K4Pd3S2 (space group No. 164) | DFT (r2SCAN) | unit cell volume (9 atoms) 223.4 Å³ | volume per atom 24.82 Å³
Ni2In3 (space group No. 164) | DFT (r2SCAN) | unit cell volume 87.95 Å³ | number of formula units Z 1 | volume per atom 17.59 Å³
Sr4Te3 (space group No. 166) | optB86b-vdW | unit cell volume (hexagonal axes, 21 atoms) 844.0 Å³
Cu4AlGa3O8 (space group No. 164) | PET-OMAD-S (machine-learned potential) | unit cell volume (16 atoms) 170.6 Å³